First-principles data

crystal, symmetry, case, functional, remark, result, measured
ordered Mg₀.₂Cd₀.₈O, "I4/m, #87", "biaxial ε∥ = -2%, (100) plane", SevenNet-0 (machine-learned potential), -, lowest optical phonon at the zone centre (negative if imaginary) 81.62 cm⁻¹, -
γ-barium metaphosphate, -, 600 K, r2SCAN, -, isochoric heat capacity 2.52 MJ/(m³ K), -
elpasolite Rb₂NaYF₆, -, "(100) surface plane, half a plane of Rb₂F₂ termination above NaYF₄, from the bulk band edges", r2SCAN, -, surface electron affinity -0.2 eV, -
ordered CsNa₀.₅Li₀.₅Te₀.₂₅Se₀.₇₅, "Fmm2, #42", -, HSE06, doubtful: it includes the strain energy of another functional's geometry, energy of mixing from Cs2NaLiTe2 and Cs2NaLiSe2 in the P-4m2 structure 8.751 meV/atom, -
K2SrMgBi2, P-4m2, -, PBE0, -, computed band gap 1.6 eV, -
InRhBr₆, "C2, #5", "free-standing 2D crystal, layer count 1", HSE06+D3, -, surface electron affinity 4.3 eV, -
Au5As, Amm2, -, r2SCAN, -, reflectance (450 nm) 57 %; reflectance (550 nm) 68 %; reflectance (633 nm) 73 %; reflectance (650 nm) 73 %, -
SrZnAsH, "P3m1, #156", -, r2SCAN, -, electron mass (in the ab plane) 0.16 m_e; electron mass (along c) 1.2 m_e, -
NiCu, "Pnma, #62", "(100) surface plane, 3.5 Å thick layer", HSEsol, -, net moment 0.4 μB/atom, -
Sc₆SnP₂Se₃, "C2/m, #12", -, r2SCAN, -, colour CIELAB (L*) 66; colour CIELAB (a*) 1; colour CIELAB (b*) 5; colour CIELAB (C*) 5, -
FeCo₃Pd, "P-1, #2", "+1.5% uniaxial deformation along [010], cell otherwise fixed", r2SCAN, -, computed band gap 0.0 eV, -
SbAsP₆, "R3, #146", -, PBEsol, -, volume 21 Å³/atom, -
SrOsCl₆, "R-3m, #166", -, r2SCAN+rVV10 shifted to the HSE06 gap, -, computed onset above band gap 0.12 eV; onset of direct absorption at 10 per μm 2.62 eV; direct absorption at 589 nm 0.00 per μm; efficiency of an ideal solar cell 0.5 μm thick by direct absorption 15.7 %, -
CuHgInTe₃, "C222₁, #20", temperature: 300, Boltzmann equation in r2SCAN, without scattering by electrons, mean lattice thermal conductivity in r2SCAN at 300 K 1.55 W/(m K); lattice thermal conductivity in its worst direction at 300 K by the Boltzmann equation in r2SCAN 1.05 W/(m K); ratio of the best direction's lattice thermal conductivity to the worst's at 300 K by the Boltzmann equation in r2SCAN 1.77, -
TiNb₅C₆, "C2/m, #12", -, r2SCAN, -, "phonon-limited resistivity at 300 K along the best direction in r2SCAN, with any correction for spin-orbit coupling 22.95 μΩ cm", -
cryolite (sodium hexafluoroaluminate), -, -, LAK, -, energy of formation -3.5 eV/atom, "formation enthalpy = -3309.5 kJ/mol (cryolite, 298 K)"
Ag₃HfCl₈, "C222, #21", -, r2SCAN+rVV10, -, spin polarisation of current 0.0 %, -
BiAl2S4, P4/nnc, "(101) surface, ending in half a plane of S over half a plane of Al, half a plane of S, S, Al, S and Bi, from the bulk band edges", HSE06, -, surface electron affinity 3.8 eV, -
FrMoF₄, "P4/mbm, #127", -, HSE06, -, computed band gap 3.6 eV, -
Co₂MnS₄, "Imma, #74", -, r2SCAN, -, mean Bader charge (Co) 0.84 e; mean Bader charge (Mn) 1.32 e; mean Bader charge (S) -0.75 e, -
Ba₂Cu₂Cd₂S₅, "C2/m, #12", "(100) surface plane, Ba termination above S, from the bulk band edges", HSE06, -, surface ionization energy 4.4 eV, -
V₂Pt₃Zn, "P4/mmm, #123", "biaxial ε∥ = -0.8%, (110) plane", WC, -, density of states within about 0.2 eV of the Fermi level 0.612 states/eV per atom, -
Ag₃Cu₃P₂S₈, "P1, #1", "magnesium replacing copper (MgCu), 1a site at (0.49, 0.84, 0.25)", HSE06, further charges may be stable, transition level above valence band (+1/-1) 2.17 eV; transition level below conduction band (+1/-1) 0.16 eV, -
SiAs₄Se₈, "F-43m, #216", n-type conduction, HSE06 + spin-orbit coupling, -, Seebeck coefficient at 900 K (doping 1e+18 per cm³) -525 μV/K; Seebeck coefficient at 900 K (doping 1e+19 per cm³) -370 μV/K; Seebeck coefficient at 900 K (doping 1e+20 per cm³) -185 μV/K; Seebeck coefficient at 900 K (doping 1e+21 per cm³) -52 μV/K, -
Bi₁₄MoO₂₄, "P1, #1", sulfur at an interstitial site (Sᵢ), "r2SCAN, against HSE06's band edges", -, "defect's donor level, below the conduction-band bottom 1.96 eV; defect's acceptor level, above the valence-band top 1.84 eV; defect's deepest level, from the nearer band edge 1.84 eV", -
ErIrSi₃, "I4mm, #107", -, PBEsol, -, density of states within about 0.2 eV of the Fermi level 1.606 states/eV per atom; spin polarisation near the Fermi level -84.23 %; largest spin moment on one atom 2.495 μB, -
Al₆N₂P₃As, "P3m1, #156", "biaxial ε∥ = +2%, (0001) plane", PBEsol, -, computed band gap 0.0 eV, -
Hg₄AsI₅, "Cmce, #64", -, r2SCAN + spin-orbit coupling, -, valence spin splitting 0.00 meV; valence spin splitting coefficient α 0.00 eV Å; conduction spin splitting 0.00 meV; conduction spin splitting coefficient α 0.00 eV Å, -
CrMnB₃, "Cmcm, #63", -, r2SCAN, -, "electrons per atom (filled shells, Cr 3d) 5.0; band centre from the Fermi level (filled shells, Cr 3d) -2.92 eV; electrons per atom (filled shells, Mn 3d) 5.7; band centre from the Fermi level (filled shells, Mn 3d) -2.75 eV; electrons per atom (filled shells, B 2p) 2.6; band centre from the Fermi level (filled shells, B 2p) -5.76 eV", -
C₆H₃N₂SBr, "P-1, #2", "hydrogen vacancy (VH), Wyckoff 2i, at 0.16 0.39 0.13 in direct coordinates", HSE06, further charges may be stable, transition level above valence band (0/-1) 2.97 eV; transition level below conduction band (0/-1) 0.27 eV, -
θ-alumina, -, "germanium diffusing interstitially, q=0", HSE06, -, migration barrier (along [0 1 0]) 0.42 eV, -
ordered Hf₁.₅Ti₀.₅Cu₃, "Amm2, #38", -, r2SCAN, -, density of states within about 0.2 eV of the Fermi level 0.521 states/eV per atom; spin polarisation near the Fermi level -11.83 %; largest spin moment on one atom 0.710 μB, -